Simulation summary

With r2SCAN+rVV10, we obtain for FrKSe₅ [Cm] a calculated direct gap E_g^dir of 1.32 eV, a calculated SOC-corrected band gap of 1.15 eV and a calculated lowest direct energy gap with spin–orbit effects of 1.30 eV.